Q: What does r2SCAN give for half-Heusler AlLiSi?
A: The highest polar LO phonon frequency is 419 1/cm.

Task: estimate the r2SCAN result for Ti6Co16Si7 (Fm-3m).
Answer: lattice vibrational free energy at 50 K 48 meV per atom, lattice vibrational free energy at 100 K 46 meV per atom, lattice vibrational free energy at 200 K 36 meV per atom, lattice vibrational free energy at 298 K 16 meV per atom, lattice vibrational free energy at 600 K -84 meV per atom and lattice vibrational free energy at 1000 K -275 meV per atom

Task: estimate the r²SCAN+U+rVV10 shifted to the HSE06 gap result for Bi2FeO7Se2Cl3 (#11).
Answer: optical absorption edge at 1 μm⁻¹ (direct transitions only) 3.12 eV, calculated absorption edge offset above Eg 0.04 eV, optical absorption edge at 10 μm⁻¹ (direct transitions only) 4.02 eV, direct optical absorption coefficient α at λ = 589 nm 0.00 per μm and theoretical maximum power conversion efficiency of a 0.5 μm thick solar cell from direct absorption 3.2 %

Task: estimate the r2SCAN result for Ba2Pd(AsO4)2 (C2/m) (at 600 K).
Answer: phonon thermal conductivity along the a axis 1.3 W/mK, κL along b 1.7 W/mK and lattice thermal conductivity along the c axis 1.2 W/mK